| formula | symmetry | system | theory | result |
|---|---|---|---|---|
| InGaAsP | I212121 | - | DFT (r2SCAN) | G 40 GPa; elastic modulus (E) 102 GPa |
| C17H14Cl2O3 | P-1 | - | r2SCAN+rVV10 | NN C–H separation 1.08 Å; NN C–O separation 1.23 Å; d_NN(C–C) 1.35 Å; NN C–Cl separation 1.74 Å |
| Zn2InHgAl2 | P4mm | - | DFT (r2SCAN) | ρ_calc 7.353 g/cc; nearest-neighbor distance averaged over all atoms 2.667 Å; mean separation ⟨d⟩ between indium and its 13 closest neighbors 3.163 Å; mean separation ⟨d⟩ between mercury and its 13 closest neighbors 3.171 Å |
| Ba4NbAs4 | P42/nmc | - | r2SCAN+rVV10 | Ba 5d contribution to N(E_F) in states per eV per Ba atom 0.53; Nb 4d contribution to N(E_F) in states per eV per Nb atom 0.73; As 4s contribution to N(E_F) in states per eV per As atom 0.010; As 4p contribution to N(E_F) in states per eV per As atom 0.094 |
| YW2MoO8 | P2/c | - | r2SCAN+U | largest sphere-integrated spin magnetic moment 1.70 Bohr magnetons; energy of the lowest competing magnetic order relative to the lowest altermagnetic order -9.3 meV per magnetic atom |
| LiAcAgGe2 | I-4m2 | - | DFT (r2SCAN) | Ac 6d contribution to N(E_F) in states per eV per Ac atom 0.41; Ac 5f contribution to N(E_F) in states per eV per Ac atom 0.080; Ag 4d contribution to N(E_F) in states per eV per Ag atom 0.056; Ge 4s contribution to N(E_F) in states per eV per Ge atom 0.015; Ge 4p contribution to N(E_F) in states per eV per Ge atom 0.33 |
| AgScTe2 | R-3m | - | r2SCAN with spin–orbit coupling | valence-band spin splitting 0.00 meV; VB spin-splitting coefficient α 0.00 eV Å; spin splitting of the conduction band 0.00 meV; CB spin-splitting coefficient α 0.00 eV Å |
| Pb2OClF | Cmme | at 300 K | DFT (r2SCAN) | median phonon group velocity (heat-carrying modes, minimum-κ direction) 1.0 km s⁻¹; κ-weighted median phonon lifetime for transport along the least conductive direction 10 ps |
| La3NiSn2 | Pnma | - | DFT (r2SCAN) | V_zz at the Ni nucleus 6.72 ×10²¹ V/m²; Ni-site field-gradient asymmetry parameter 0.48; size of the Ni NMR quadrupolar coupling C_Q 26.3 MHz; highest nuclear quadrupole resonance frequency of nickel 13.7 MHz |
| HfMoS3Te | P3m1 | on the lattice of HfZrS3Te | PBEsol+DMFT | max. long-lived d moment (PM state) 1.669 Bohr magnetons; maximum short-time (τ = 0) d-shell moment 2.353 Bohr magnetons |
| Ima2 Sr2In2O5(100) on Pm-3m BaSnO3(100) | - | - | r2SCAN+rVV10 | closest atomic contact across the interface 1.93 Å |
| Mg2TiPd9 | P4/mmm | - | DFT (r2SCAN) | density of states at the Fermi energy 0.85 per eV per atom |
| ZrVRu | Imma | Ru-99 Moessbauer spectrometry | DFT (r2SCAN) | Ru isomer shift relative to Ru metal 0.23 mm/s; Ru quadrupole coupling constant -0.71 mm/s; V_zz at the Ru nucleus -9.14 ×10²¹ V/m²; Ru-site field-gradient asymmetry parameter 0.02 |
| Ti2Rh3Sn2 | R3m | - | DFT (r2SCAN) | ρλ figure of merit along the worst transport axis 40.6 ×10⁻¹⁶ Ω m²; spin polarization of the current 100 % |
| SrCaSn2Te4 | P2/m | valence-band holes | HSE06 with spin–orbit coupling | maximum S²σ/τ at 300 K for abs(S) ≥ 100 μV/K 2.0 ×10¹⁰ W/(m K² s); maximum S²σ/τ at 600 K for abs(S) ≥ 100 μV/K 12 ×10¹⁰ W/(m K² s) |
| Ag2GaAlS4 | I-4 | Sr_Ag, site 2c at 0 0.5 0.25, in the growth that favours it most | r2SCAN with HSE06 band edges | midgap formation energy 1.43 eV |